Simulation summary

## Sr2LaPd4Sn3 in P-4m2
DFT (r2SCAN) results
elastic constant (C11): 105 GPa
elastic constant (C12): 55.7 GPa
elastic constant (C13): 55.6 GPa
elastic constant (C33): 97.9 GPa
elastic constant (C44): 0.0 GPa
elastic constant (C66): 29.5 GPa

## Mg4SeTe3 in P-4m2
DFT-PBEsol results
lowest optical phonon at the zone centre (negative if imaginary): 42.14 cm⁻¹
mean lattice thermal conductivity at 300 K: 6.862 W/(m K)
lattice thermal conductivity across the c axis at 300 K: 7.410 W/(m K)
lattice thermal conductivity along the c axis at 300 K: 5.767 W/(m K)
mean lattice thermal conductivity at 300 K with a single isotope of each element: 7.074 W/(m K)

## rhombohedral MgSc2SnO6 in R3, holes
r²SCAN+SOC results
Seebeck coefficient at 600 K (doping 1e+18 per cm³): 877 μV/K
Seebeck coefficient at 600 K (doping 1e+19 per cm³): 678 μV/K
Seebeck coefficient at 600 K (doping 1e+20 per cm³): 480 μV/K
Seebeck coefficient at 600 K (doping 1e+21 per cm³): 281 μV/K

## PrAsS in Pnma, electrons
hybrid DFT (HSE06) results
highest power factor over relaxation time (with a coefficient of at least 100 microvolt per K, 600 K): 22 ×10¹⁰ W/(m K² s)
highest power factor over relaxation time (with a coefficient of at least 100 microvolt per K, 900 K): 47 ×10¹⁰ W/(m K² s)

## NaLa(SO4)2 in P-1
DFT (r2SCAN) results
elastic constant (C11): 163 GPa
elastic constant (C12): 41.8 GPa
elastic constant (C13): 39.8 GPa
elastic constant (C22): 104 GPa
elastic constant (C23): 42.2 GPa
elastic constant (C33): 114 GPa

## orthorhombic Cs3AsS4 in Pnma, point defect S_As, in the growth that favours it most
r²SCAN+rVV10 with HSE06 band edges results
formation energy with Fermi level at valence band top (charge +1): -0.53 eV
formation energy with Fermi level at valence band top (charge 0): 1.56 eV
formation energy with Fermi level at valence band top (charge -1): 3.89 eV

## tetragonal CdPd5As in P4/mmm
HSEsol results
lowest optical phonon at the zone centre (negative if imaginary): 87.53 cm⁻¹

## tetragonal Sr5TeSe4 in I4/m, at 300 K
r²SCAN+rVV10 results
cubic forces at classical thermal displacements percent of harmonic: 19
four phonon percent of heat carrying phonons scattering: 14
tunnelling percent of conductivity: 3

## AgAlTeS in Cc, (11-1) surface, ending in Te over Al, from the bulk band edges
r²SCAN+rVV10 results
surface electron affinity: 3.86 eV

## Bi3InMo2O12 in C2/c, Sn on Bi's site, site 4e at 0 0.16 0.25, in the growth that favours it most
r²SCAN with HSE06 band edges results
formation energy with Fermi level at valence band top (charge +1): -0.20 eV
formation energy with Fermi level at valence band top (charge 0): 1.67 eV
formation energy with Fermi level at valence band top (charge -1): 3.61 eV

## monoclinic GaAl3P3Sb in Cm
DFT-PBEsol results
calculated band gap: 0.26 eV

## P4/nmm WO3(001)/P2_1 HfZrO4(001) [ferroelectric hafnia (100)] interface
r²SCAN+rVV10 results
work of separation: 0.685 J/m²
shortest distance across: 2.38 Å
interface dipole: -1.23 eV